Simulation summary

Al3Sr2 (#43) by r2SCAN → formation energy relative to the convex hull 64 meV atom⁻¹, cohesive energy (E_coh) 3.10 eV/atom, density of states at the Fermi level 0.65 per eV per atom, Sommerfeld parameter γ from the bare DOS at EF 7.60 mJ/(mol K²), theoretical density 3.04 g/cm^3
quaternary Heusler CoFeMnGe by r2SCAN → formation energy relative to the convex hull 158 meV atom⁻¹, cohesive energy (E_coh) 4.17 eV/atom, density of states at the Fermi level 0.86 per eV per atom, Sommerfeld parameter γ from the bare DOS at EF 8.08 mJ/(mol K²), theoretical density 8.30 g/cm^3
ZnPdYLa (#38) by r2SCAN → formation energy relative to the convex hull 57 meV atom⁻¹, cohesive energy (E_coh) 3.97 eV/atom, density of states at the Fermi level 0.99 per eV per atom, Sommerfeld parameter γ from the bare DOS at EF 9.36 mJ/(mol K²), theoretical density 6.69 g/cm^3
Ga2Pd7Ca3 (#166) by r2SCAN → formation energy relative to the convex hull 6 meV atom⁻¹, cohesive energy (E_coh) 4.15 eV/atom, density of states at the Fermi level 0.33 per eV per atom, Sommerfeld parameter γ from the bare DOS at EF 9.2 mJ/(mol K²), theoretical density 7.55 g/cm^3
IrCo3Th8Se4 (#166) by r2SCAN+rVV10 → formation energy relative to the convex hull 35 meV atom⁻¹, cohesive energy (E_coh) 6.34 eV/atom, density of states at the Fermi level 0.81 per eV per atom, Sommerfeld parameter γ from the bare DOS at EF 30.4 mJ/(mol K²), theoretical density 10.3 g/cm^3, spin-orbit-corrected formation energy per atom -1.083 eV/atom
SnAu3Mg2Sr3 (#38) by r2SCAN → formation energy relative to the convex hull 49 meV atom⁻¹, cohesive energy (E_coh) 3.16 eV/atom, density of states at the Fermi level 0.56 per eV per atom, Sommerfeld parameter γ from the bare DOS at EF 11.79 mJ/(mol K²), theoretical density 7.14 g/cm^3, spin-orbit-corrected formation energy per atom -0.685 eV/atom
HgCoF2 (R-3m) by r2SCAN+U+rVV10 → formation energy relative to the convex hull 144 meV atom⁻¹, density of states at the Fermi level 0.11 per eV per atom, Sommerfeld parameter γ from the bare DOS at EF 1.04 mJ/(mol K²), theoretical density 7.08 g/cm^3, spin-orbit-corrected formation energy per atom -1.601 eV/atom
Al4Co5Si (#123) by r2SCAN → formation energy relative to the convex hull 15 meV atom⁻¹, cohesive energy (E_coh) 4.79 eV/atom, density of states at the Fermi level 0.31 per eV per atom, Sommerfeld parameter γ from the bare DOS at EF 7.4 mJ/(mol K²), theoretical density 6.42 g/cm^3
InAuZr6 (#123) by r2SCAN → formation energy relative to the convex hull 55 meV atom⁻¹, cohesive energy (E_coh) 5.28 eV/atom, density of states at the Fermi level 0.88 per eV per atom, Sommerfeld parameter γ from the bare DOS at EF 16.56 mJ/(mol K²), theoretical density 8.27 g/cm^3, spin-orbit-corrected formation energy per atom -0.295 eV/atom
Zn13V (#12) by r2SCAN → formation energy relative to the convex hull 23 meV atom⁻¹, cohesive energy (E_coh) 1.71 eV/atom, density of states at the Fermi level 0.26 per eV per atom, Sommerfeld parameter γ from the bare DOS at EF 8.7 mJ/(mol K²), theoretical density 7.24 g/cm^3
Sr2Pd5Cu5 (Pmmm) by r2SCAN → formation energy relative to the convex hull 33 meV atom⁻¹, cohesive energy (E_coh) 3.97 eV/atom, density of states at the Fermi level 0.30 per eV per atom, Sommerfeld parameter γ from the bare DOS at EF 8.4 mJ/(mol K²), theoretical density 8.33 g/cm^3
AlCr6V5 (#71) by r2SCAN → formation energy relative to the convex hull 76 meV atom⁻¹, cohesive energy (E_coh) 4.01 eV/atom, density of states at the Fermi level 0.74 per eV per atom, Sommerfeld parameter γ from the bare DOS at EF 20.9 mJ/(mol K²), theoretical density 6.22 g/cm^3